When Cr2(SO4)3 (space group R-3, No. 148) is calculated with r2SCAN+U, the B/G is 1.41, the speed of longitudinal sound waves is 6.35 km/s, the transverse acoustic velocity is 3.84 km/s, the average acoustic velocity is 4.24 km/s, the θ_Debye is 545 K and the minimum lattice thermal conductivity is 1.5 W/m·K.